monoclinic Ta2ThCaO8 (C2) / r2SCAN / highest vibration at Γ, without the longitudinal shift 812 cm⁻¹ / strongest Raman line between 700 and 1400 cm⁻¹ 812 cm⁻¹ / scattering efficiency of the strongest Raman line between 700 and 1400 cm⁻¹ 151.4 10⁻⁹ per cm and steradian / scattering efficiency of all the Raman lines between 700 and 1400 cm⁻¹, longitudinal ones aside 173.9 10⁻⁹ per cm and steradian / share of the strongest Raman line between 700 and 1400 cm⁻¹ in the spectrum's area 20 %
orthorhombic IrScH3 (Cmcm) / r2SCAN / highest vibration at Γ, without the longitudinal shift 1962 cm⁻¹ / lowest optical vibration 117 cm⁻¹ / frequency of H in step with its own copies 1201 cm⁻¹
YRh3Zn2 (Cmmm) / r2SCAN / highest vibration at Γ, without the longitudinal shift 290 cm⁻¹ / lowest optical vibration 75 cm⁻¹ / frequency of Y in step with its own copies 111 cm⁻¹
orthorhombic In2AuNa (Cmcm) / r2SCAN / highest vibration at Γ, without the longitudinal shift 189 cm⁻¹ / lowest optical vibration 51 cm⁻¹ / frequency of Na in step with its own copies 148 cm⁻¹
hexagonal Os3YB2 (P6/mmm) / r2SCAN / highest vibration at Γ, without the longitudinal shift 654 cm⁻¹ / lowest optical vibration -37 cm⁻¹
rhombohedral CdPbF6 (R-3) / r2SCAN / highest vibration at Γ, without the longitudinal shift 541 cm⁻¹ / frequency of the strongest Raman line 541 cm⁻¹ / scattering efficiency of the strongest Raman line above 50 cm⁻¹ 360.5 10⁻⁹ per cm and steradian / scattering efficiency of all the Raman lines above 50 cm⁻¹, longitudinal ones aside 480.1 10⁻⁹ per cm and steradian / share of the strongest Raman line in the area of all above 50 cm⁻¹, longitudinal ones aside 75 %
orthorhombic PtLi2H2 (Immm) / r2SCAN / highest vibration at Γ, without the longitudinal shift 2113 cm⁻¹ / lowest optical vibration 282 cm⁻¹ / frequency of H in step with its own copies 1205 cm⁻¹
rhombohedral HgBaO2 (R-3m) / r2SCAN / highest vibration at Γ, without the longitudinal shift 643 cm⁻¹ / strongest Raman line between 120 and 400 cm⁻¹ 197 cm⁻¹ / scattering efficiency of the strongest Raman line between 120 and 400 cm⁻¹ 581.5 10⁻⁹ per cm and steradian / scattering efficiency of all the Raman lines between 120 and 400 cm⁻¹, longitudinal ones aside 581.5 10⁻⁹ per cm and steradian / share of the strongest Raman line between 120 and 400 cm⁻¹ in the spectrum's area 61 %
tetragonal SrLiH2I (I4mm) / r2SCAN / highest vibration at Γ, without the longitudinal shift 990 cm⁻¹ / frequency of the strongest infrared line 587 cm⁻¹ / share of the strongest infrared line in the strength of all 45 % / strength of the strongest infrared line 2784 km/mol per formula unit / strength per volume of all the infrared lines 56.35 km/mol per Å³
orthorhombic ScLiC2 (Immm) / r2SCAN / highest vibration at Γ, without the longitudinal shift 1506 cm⁻¹ / lowest optical vibration 197 cm⁻¹ / root-mean-square frequency of the vibrations 534 cm⁻¹
tetragonal Mg3SrGe (I4mm) / r2SCAN / highest vibration at Γ, without the longitudinal shift 286 cm⁻¹ / lowest optical vibration 104 cm⁻¹ / frequency of Sr in step with its own copies 94 cm⁻¹
Ca4Ga2As2S3 (R3m) / r2SCAN / highest vibration at Γ, without the longitudinal shift 328 cm⁻¹ / frequency of the strongest infrared line 229 cm⁻¹ / share of the strongest infrared line in the strength of all 32 % / strength of the strongest infrared line 1488 km/mol per formula unit / strength per volume of all the infrared lines 18.15 km/mol per Å³
orthorhombic NiSc2LiC4 (Immm) / r2SCAN / highest vibration at Γ, without the longitudinal shift 1370 cm⁻¹ / lowest optical vibration 207 cm⁻¹ / root-mean-square frequency of the vibrations 524 cm⁻¹
Sn(SeO3)2 (P21/c) / r2SCAN / highest vibration at Γ, without the longitudinal shift 888 cm⁻¹ / strongest Raman line between 120 and 400 cm⁻¹ 270 cm⁻¹ / scattering efficiency of the strongest Raman line between 120 and 400 cm⁻¹ 80.8 10⁻⁹ per cm and steradian / scattering efficiency of all the Raman lines between 120 and 400 cm⁻¹, longitudinal ones aside 175.9 10⁻⁹ per cm and steradian / share of the strongest Raman line between 120 and 400 cm⁻¹ in the spectrum's area 10 %
orthorhombic MgCs2Cl4 (Pnma) / r²SCAN+rVV10 / highest vibration at Γ, without the longitudinal shift 397 cm⁻¹ / strongest Raman line between 120 and 400 cm⁻¹ 272 cm⁻¹ / scattering efficiency of the strongest Raman line between 120 and 400 cm⁻¹ 31.3 10⁻⁹ per cm and steradian / scattering efficiency of all the Raman lines between 120 and 400 cm⁻¹, longitudinal ones aside 42.9 10⁻⁹ per cm and steradian / share of the strongest Raman line between 120 and 400 cm⁻¹ in the spectrum's area 45 %
tetragonal Rh2ScGe2 (I4/mmm) / r2SCAN / highest vibration at Γ, without the longitudinal shift 310 cm⁻¹ / lowest optical vibration 117 cm⁻¹ / frequency of Sc in step with its own copies 119 cm⁻¹
LaTi2O5F (Pnma) / r2SCAN / highest vibration at Γ, without the longitudinal shift 848 cm⁻¹ / strongest Raman line between 120 and 400 cm⁻¹ 228 cm⁻¹ / scattering efficiency of the strongest Raman line between 120 and 400 cm⁻¹ 305.0 10⁻⁹ per cm and steradian / scattering efficiency of all the Raman lines between 120 and 400 cm⁻¹, longitudinal ones aside 1808.2 10⁻⁹ per cm and steradian / share of the strongest Raman line between 120 and 400 cm⁻¹ in the spectrum's area 11 %
tetragonal Y2LaSi2 (I4/mmm) / r2SCAN / highest vibration at Γ, without the longitudinal shift 272 cm⁻¹ / lowest optical vibration 57 cm⁻¹ / frequency of La in step with its own copies 58 cm⁻¹
trigonal PdNiBa2O6 (P-3m1) / r²SCAN+U / highest vibration at Γ, without the longitudinal shift 621 cm⁻¹ / frequency of the strongest Raman line 621 cm⁻¹ / scattering efficiency of the strongest Raman line above 50 cm⁻¹ 1875.4 10⁻⁹ per cm and steradian / scattering efficiency of all the Raman lines above 50 cm⁻¹, longitudinal ones aside 3555.3 10⁻⁹ per cm and steradian / share of the strongest Raman line in the area of all above 50 cm⁻¹, longitudinal ones aside 53 %
tetragonal CaCl2F8 (I422) / r2SCAN / highest vibration at Γ, without the longitudinal shift 529 cm⁻¹ / strongest Raman line between 120 and 400 cm⁻¹ 398 cm⁻¹ / scattering efficiency of the strongest Raman line between 120 and 400 cm⁻¹ 265.2 10⁻⁹ per cm and steradian / scattering efficiency of all the Raman lines between 120 and 400 cm⁻¹, longitudinal ones aside 538.4 10⁻⁹ per cm and steradian / share of the strongest Raman line between 120 and 400 cm⁻¹ in the spectrum's area 24 %